Computed values

PdNi (R-3m) / DFT-LDA / unit-cell volume (hexagonal axes): 73.80 Å³ / number of formula units Z: 3
orthorhombic LuB₂C (Pbam, no. 55) / r2SCAN meta-GGA / unit-cell volume: 161.3 Å³ / number of atoms in the cell: 16